DFT results

crystal	symmetry	case	functional	longest distance from Rb to its first shell of neighbours [Å]	strain normal to the (001) plane [%]
monoclinic CsK2RbAu2P2	No. 6	-1% biaxial strain in the (001) plane	HSE	4.181	1.187